Simulation summary

TiNd₂O₂Se₃ (Cmcm) by hybrid DFT (HSE06) (remark: 4f levels left out) → calculated band gap 0.83 eV
AlLi₃S₃ (Cc) by r2SCAN+rVV10 → density 1.92 g/cm³, cohesive energy 3.99 eV/atom
Zr3HfSe8 (Pmm2), sheet, 2 layers by PBE+D3(BJ) → cleavage energy 0.41 J/m²
B1 LaP, at p = 8 GPa by DFT-PBEsol (remark: without LO-TO splitting) → top optical phonon 203 cm⁻¹
In₃PtBa (I4mm) by linear response in r2SCAN → electron-phonon coupling λ in r2SCAN 0.46
γ-TiAl (P4/mmm), at 2 GPa by DFT-PBEsol (remark: without LO-TO splitting) → top optical phonon 319 cm⁻¹
AlBAs₂ (R3m), at p = 15 GPa by DFT-PBEsol → volume 16.0 Å³ per atom
Rb2CoPdCl6 (P-3m1) by r2SCAN+U+rVV10 → density 3.74 g/cm³, energy above competing phases 6 meV/atom
N-phase NbNaO₃ by DFT (r2SCAN) → net moment 0.00 μB per atom
IrCu₂Li₂O₆ (C2/m) by DFT (r2SCAN) → largest atomic moment 0.97 μB, magnetisation 0.00 T
ordered CuI₀.₇₅Cl₀.₂₅ (P4̄3m) by DFT-PBE → mean electron mass 0.17 electron masses
HfGe2N4 (R-3m), no spin by r2SCAN+rVV10 → density 7.60 g/cm³, cohesive energy 5.59 eV/atom